BiCu₂O₃ [P2₁/c, No. 14] was studied in AM05 (remark: doubtful: it includes the strain energy of another functional's geometry), where its formation energy equals -0.70 eV/atom.